- PdNi₃Si₄ (P2₁/m, monoclinic): DFT-r2SCAN plasma energy ħω_p (r2SCAN) 5.05 eV, electrical resistivity of a square nanowire 8 nm wide at 300 K (r2SCAN) 19.3 micro-ohm cm, phonon-limited electrical resistivity at 77 K from the Ziman formula 1.86 micro-ohm cm, r2SCAN Drude scattering time τ at 300 K 13.6 fs, r2SCAN relative temperature coefficient of the electron-phonon resistivity, d(ln ρ)/dT, at 300 K 0.380 % per K, ρ_max/ρ_min over crystal directions in r2SCAN 1.33
- TlNb₈C₄ (C2/m, monoclinic): DFT-r2SCAN plasma energy ħω_p (r2SCAN) 2.84 eV, electrical resistivity of a square nanowire 8 nm wide at 300 K (r2SCAN) 53.8 micro-ohm cm, ρ_ph(77 K) from Ziman's formula with r2SCAN 7.94 micro-ohm cm, r2SCAN Drude scattering time τ at 300 K 9.2 fs, r2SCAN relative temperature coefficient of the electron-phonon resistivity, d(ln ρ)/dT, at 300 K 0.398 % per K, electrical resistivity anisotropy ratio (max/min) 2.30
- Ga₄WTa₄Hf (P4/m, tetragonal), spin-orbit: if heavy: the bands' velocities (r2SCAN, with PBEsol's spin-orbit correction) plasma energy ħω_p (r2SCAN) 3.40 eV